DFT results

We ran MACE-MPA-0 (machine-learned potential) on Al4NP2As in Pm and found that its formation energy per atom is -0.63 eV per atom.
We ran r²SCAN on TlCrGeS3 in P21/m and found that its on-site magnetic moment m_Cr is 2.77 μ_B.
We ran PBEsol on a (11-20) slab of Y2CS in P63/mmc (7.3 Å thick film) and found that its specific surface energy is 1.51 J/m2.
When interstitial As (As_i) in chalcopyrite MgSiAs2 in I-42d is calculated with r2SCAN with HSE06 band edges, the zero-phonon line energy E_ZPL for capture of a hole by the defect with charge -1 is 0.97 eV, the Franck–Condon shift for hole capture at charge -1 is 0.24 eV, the mean energy of the phonons coupled to hole capture by a centre of charge -1 is 28 meV, the lower bound on the electron–phonon coupling strength (Huang–Rhys S) for hole capture at defect charge -1 is 8.6, the classical nonradiative hole-trapping barrier (defect charge -1 before capture) is 0.55 eV and the free-to-bound emission peak (radiative hole capture, initial q = -1) is 0.73 eV.
When CMn2 in C2/m (++−− spin pattern) is calculated with MGGAC, the DOS within ~0.4 eV of E_F is 0.514 states/eV per atom and the maximum site-projected spin moment is 2.564 μ_B.
When Mg26ZnS27 in F-43m is calculated with r²SCAN, the shear modulus G is 22 GPa and the elastic modulus (E) is 58 GPa.
We ran HSE06 on ZnPb3S2Se2 in Pmm2 and found that its conduction-band effective mass is 0.15 mₑ.
When Tl4P2O7 in C2/c is calculated with r²SCAN, the average volume of thallium atoms by Bader partitioning is 32.6 Å^3, the average volume of phosphorus atoms by Bader partitioning is 3.0 Å^3 and the average volume of oxygen atoms by Bader partitioning is 16.0 Å^3.
We ran r2SCAN+rVV10 on ordered BaTe0.5Se0.5 in R-3m (absolute temperature 600 K) and found that its phonon frequency below which 50% of the heat is carried for a grain size of 100 nm is 52 cm-1 and its phonon frequency below which 90% of the heat is carried for a grain size of 100 nm is 89 cm-1.
When alpha-Mg3Bi2 in P-3m1 is calculated with rev-vdW-DF2, the formation energy per atom is -0.25 eV per atom. Experimentally, it has a formation enthalpy of -155 kJ/mol (La2O3 type (D5_2), 298 K).
We ran r2SCAN+SOC on the (110) surface of Ru3PtGeSi3 in P4mm (6.3 Å film) and found that its electron work function is 4.89 eV.
We ran r²SCAN on YPtP in P63/mmc and found that its nearest-neighbour Pt–P distance is 2.38 Å, its nearest-neighbour Y–P distance is 3.03 Å and its nearest-neighbour Y–Pt distance is 3.03 Å.